First-principles data

Calculations on rhombohedral Nb2MnGa3 (R-3m) with r2SCAN yield a ΔE_hull of 13 meV/atom, an E_coh of 4.45 eV per atom, an electronic density of states at the Fermi level N(EF) of 0.40 per eV per atom, a bare Sommerfeld coefficient of 5.64 mJ/(mol K²) and a crystal density of 8.18 g/cm3. With r2SCAN, we obtain for monoclinic ZnP2S6 (C2/c) a phonon entropy at 50 K of 27.0 J/(mol K), a phonon entropy at 100 K of 79.2 J/(mol K), a phonon entropy at 200 K of 171.9 J/(mol K), a phonon entropy at 298 K of 243.0 J/(mol K), a phonon entropy at 600 K of 385.2 J/(mol K) and a phonon entropy at 1000 K of 496.8 J/(mol K). Calculations on orthorhombic PdCuZn3 (Pnma) with r2SCAN yield a ΔE_hull of 15 meV/atom, an E_coh of 2.78 eV per atom, an electronic density of states at the Fermi level N(EF) of 0.26 per eV per atom, a bare Sommerfeld coefficient of 3.10 mJ/(mol K²) and a crystal density of 9.09 g/cm3. Calculations on tetragonal Fe6Ge2C (P4/mmm) with r2SCAN yield a ΔE_hull of 155 meV/atom, an E_coh of 4.73 eV per atom, an electronic density of states at the Fermi level N(EF) of 0.46 per eV per atom, a bare Sommerfeld coefficient of 9.81 mJ/(mol K²) and a crystal density of 7.78 g/cm3. With r2SCAN, we obtain for CaLa5N6 (C2/m) a ΔE_hull of 49 meV/atom, an E_coh of 5.58 eV per atom, an electronic density of states at the Fermi level N(EF) of 0.23 per eV per atom, a bare Sommerfeld coefficient of 6.4 mJ/(mol K²) and a crystal density of 6.26 g/cm3. Experimentally, CeVO3 (Pnma) has a heat capacity of 108.6 J/(mol K) (298 K). Calculations on monoclinic CeVO3 (P21/c) with r2SCAN+U yield a CV at 50 K of 14.5 J/(mol K), a CV at 100 K of 41.0 J/(mol K), a CV at 200 K of 80.0 J/(mol K), a CV at 298 K of 99.5 J/(mol K), a CV at 600 K of 117.0 J/(mol K) and a CV at 1000 K of 122.0 J/(mol K). Calculations on orthorhombic Y4MgS2 (Cmcm) with r2SCAN+rVV10 yield a ΔE_hull of 22 meV/atom, an E_coh of 4.95 eV per atom, an electronic density of states at the Fermi level N(EF) of 0.62 per eV per atom, a bare Sommerfeld coefficient of 10.15 mJ/(mol K²) and a crystal density of 4.16 g/cm3. Calculations on tetragonal W2IrPt (P4/mmm) with PET-OMAD-S (machine-learned potential) yield an entropy S at T = 298.15 K of 144.88 J/(mol K). With r2SCAN, we obtain for tetragonal ErTi2Ga4 (I4/mmm) a phonon entropy at 50 K of 25.2 J/(mol K), a phonon entropy at 100 K of 81.9 J/(mol K), a phonon entropy at 200 K of 176.4 J/(mol K), a phonon entropy at 298 K of 240.8 J/(mol K), a phonon entropy at 600 K of 359.1 J/(mol K) and a phonon entropy at 1000 K of 447.3 J/(mol K). Calculations on tetragonal YCo4As2 (P42/mnm) with r2SCAN yield a ΔE_hull of 107 meV/atom, an E_coh of 4.58 eV per atom, an electronic density of states at the Fermi level N(EF) of 0.62 per eV per atom, a bare Sommerfeld coefficient of 10.29 mJ/(mol K²) and a crystal density of 7.94 g/cm3. Calculations on tetragonal Hf2Ni3 (I4/mmm) with r2SCAN yield a ΔE_hull of 76 meV/atom, an E_coh of 5.76 eV per atom, an electronic density of states at the Fermi level N(EF) of 0.47 per eV per atom, a bare Sommerfeld coefficient of 5.55 mJ/(mol K²), a crystal density of 12.07 g/cm3 and a heat of formation with spin-orbit effects included of -0.433 eV per atom. With r2SCAN, we obtain for cubic Ir7Al (Fm-3m) a ΔE_hull of 11 meV/atom, an E_coh of 6.93 eV per atom, an electronic density of states at the Fermi level N(EF) of 0.64 per eV per atom, a bare Sommerfeld coefficient of 12.16 mJ/(mol K²), a crystal density of 20.19 g/cm3 and a heat of formation with spin-orbit effects included of -0.253 eV per atom. Calculations on BiCrTeO6 (P-31c) with r2SCAN+U yield a phonon entropy at 50 K of 14.4 J/(mol K), a phonon entropy at 100 K of 45.9 J/(mol K), a phonon entropy at 200 K of 112.5 J/(mol K), a phonon entropy at 298 K of 172.8 J/(mol K), a phonon entropy at 600 K of 305.1 J/(mol K) and a phonon entropy at 1000 K of 414.0 J/(mol K). Calculations on cubic VZn7 (Fm-3m) with r2SCAN yield a ΔE_hull of 28 meV/atom, an E_coh of 1.90 eV per atom, an electronic density of states at the Fermi level N(EF) of 0.36 per eV per atom, a bare Sommerfeld coefficient of 6.72 mJ/(mol K²) and a crystal density of 7.44 g/cm3. Calculations on monoclinic GdY3O6 (C2) with r2SCAN yield a CV at 50 K of 27 J/(mol K), a CV at 100 K of 82 J/(mol K), a CV at 200 K of 165 J/(mol K), a CV at 298 K of 203 J/(mol K), a CV at 600 K of 236 J/(mol K) and a CV at 1000 K of 244 J/(mol K). With r2SCAN, we obtain for Ca2VN3 (C2/c) a CV at 50 K of 13.8 J/(mol K), a CV at 100 K of 47.4 J/(mol K), a CV at 200 K of 91.2 J/(mol K), a CV at 298 K of 113.4 J/(mol K), a CV at 600 K of 137.4 J/(mol K) and a CV at 1000 K of 145.2 J/(mol K). Calculations on Al19Mg60Ni21 metallic glass with r2SCAN (remark: a learned potential made the glass) yield a density of states N(EF) of 0.35 per eV per atom and a bare electronic specific heat coefficient of 1.01 ×10⁻⁴ k_B/K per atom. Calculations on tetragonal Mo3B2 (P4/mbm) with r2SCAN yield a heat capacity at constant pressure (T = 300 K) of 102.5 J/(mol K), a mass-specific heat capacity at 300 K of 0.331 J/(g K) and a molar electronic heat capacity Ce of 1.5 J/(mol K). With r2SCAN+U, we obtain for rhombohedral Bi2MnSnO6 (R3) a CV at 50 K of 47 J/(mol K), a CV at 100 K of 102 J/(mol K), a CV at 200 K of 174 J/(mol K), a CV at 298 K of 207 J/(mol K), a CV at 600 K of 237 J/(mol K) and a CV at 1000 K of 245 J/(mol K). With r2SCAN, we obtain for monoclinic Sr2Pd6InSi (C2/m) a ΔE_hull of 84 meV/atom, an E_coh of 4.17 eV per atom, an electronic density of states at the Fermi level N(EF) of 0.31 per eV per atom, a bare Sommerfeld coefficient of 7.3 mJ/(mol K²) and a crystal density of 7.38 g/cm3. Calculations on monoclinic Zr2Mn3Fe (C2) with r2SCAN yield a ΔE_hull of 74 meV/atom, an E_coh of 4.39 eV per atom, an electronic density of states at the Fermi level N(EF) of 0.98 per eV per atom, a bare Sommerfeld coefficient of 13.80 mJ/(mol K²) and a crystal density of 7.02 g/cm3. With PBEsol+DMFT, we obtain for the (10-10) surface of TaCrN (P31m) (17.5 Å film) (remark: doubtful: the result may owe much to the strain of another method's geometry) a coefficient of the T-linear term in the electronic heat capacity of 8.997 mJ/(mol K²). With r2SCAN, we obtain for CuInCr4S8 (R3m) a ΔE_hull of 111 meV/atom, an E_coh of 4.00 eV per atom, an electronic density of states at the Fermi level N(EF) of 0.31 per eV per atom, a bare Sommerfeld coefficient of 10.4 mJ/(mol K²) and a crystal density of 4.12 g/cm3. In the lab, BaSn3 (P63/mmc) shows a standard entropy of 188 J/(mol K) (298 K). With r2SCAN, harmonic, we obtain for hexagonal BaSn3 (P63/mmc) a r²SCAN-calculated S_vib at 298 K of 200.8 J/(mol K), a highest Γ-point phonon frequency without LO-TO splitting (r2SCAN) of 132 cm^-1, a r2SCAN most negative phonon frequency (0 if no imaginary modes) of 0 cm^-1, a r2SCAN-calculated lowest optical vibrational frequency at Γ (minus sign for imaginary modes) of 46 cm^-1, a first moment of the normalized r2SCAN phonon density of states of 81 cm^-1 and a r2SCAN ZPE of 15.1 meV/atom.